With WC, we obtain for A15 Cr3Pt (space group Pm-3n) a theoretical band gap of 0.0 eV.
With r2SCAN+rVV10, we obtain for a (101)-oriented surface of Ru$_{2}$Ta (space group Pnma) a work function of 4.5 eV.
Calculations on amorphous Al80Mg15Si5 oxide with DFT-r2SCAN (remark: a learned potential made the glass) yield a static dielectric constant of 8.573.
With r2SCAN+rVV10, we obtain for C$_{6}$H$_{16}$Cl$_{6}$N$_{4}$O$_{4}$Re (space group P$\bar{1}$) a bulk modulus of 18 GPa.